PBE gives Cr₂CoP (space group I4̄2m) a conventional cell volume of 357.1 Å³, a number of formula units Z of 8 and a volume per atom of 11.16 Å³.